Computed values

| crystal | symmetry | system | theory | remark | result |
|---|---|---|---|---|---|
| Sn2PtCdO6 | Cmmm, no. 65 | - | r2SCAN | - | E above hull 34 meV atom⁻¹; E_coh 4.50 eV per atom; density of states at the Fermi level 0.07 per eV per atom; bare Sommerfeld coefficient 1.6 mJ/(mol K²); ρ_calc 8.45 g/cm3; ΔEf with SOC -1.457 eV per atom |
| Sr2Ge | Fm-3m, no. 225 | - | r2SCAN | - | average linear CTE at room temperature 14.75 ppm/K; Gruneisen gamma at room temperature 1.230; isobaric heat capacity at room temperature 74.40 J/(mol K); entropy S at T = 298.15 K 131.94 J/(mol K) |
| V6GeSi | Pm-3, no. 200 | at p = 6 GPa | PBEsol+DMFT | - | electronic heat capacity coefficient 46.568 mJ/(mol K²) |
| amorphous Si51Sr34Al15 oxide | - | - | r²SCAN+rVV10 | a learned potential made the glass | S_vib at room temperature 2.16 k_B per atom; phonon zero-point energy 87.1 meV atom⁻¹ |
| Tl4Pm3Ca2 | P-3m1, no. 164 | - | r2SCAN | 4f levels left out | E above hull 54 meV atom⁻¹; density of states at the Fermi level 0.58 per eV per atom; bare Sommerfeld coefficient 12.33 mJ/(mol K²); ρ_calc 8.26 g/cm3; ΔEf with SOC -0.491 eV per atom |
| TiF | P3m1, no. 156 | - | r²SCAN+U+rVV10 | - | E above hull 319 meV atom⁻¹; density of states at the Fermi level 0.14 per eV per atom; bare Sommerfeld coefficient 0.66 mJ/(mol K²); ρ_calc 4.09 g/cm3 |
| CoNiTe2 | Ibam, no. 72 | - | r²SCAN+rVV10 | - | E above hull 113 meV atom⁻¹; E_coh 3.81 eV per atom; density of states at the Fermi level 0.54 per eV per atom; bare Sommerfeld coefficient 5.04 mJ/(mol K²); ρ_calc 7.21 g/cm3; ΔEf with SOC -0.074 eV per atom |
| V3Ti3C2N4 | P3m1, no. 156 | - | PBEsol+DMFT | - | electronic heat capacity coefficient 23.87 mJ/(mol K²) |